Q: What does r2SCAN + SOC give for electrons in MgInGaF6 in P312?
A: The max. power factor/τ (T = 300 K) is 15 ×10¹⁰ W/(m K² s), the max. power factor/τ (T = 600 K) is 37 ×10¹⁰ W/(m K² s) and the max. power factor/τ (T = 900 K) is 55 ×10¹⁰ W/(m K² s).